Calculated properties

MgZnS2 (P-4m2) by HSE → theoretical minimum direct energy gap 3.81 eV, theoretical band-gap energy (incl. SOC) 3.78 eV